Computed values

YGaN2 (P3m1), -1.5% biaxial strain in the (11-20) plane by PBEsol => lattice strain Δd/d<sub>0</sub> of the (11-20) planes 1.727 %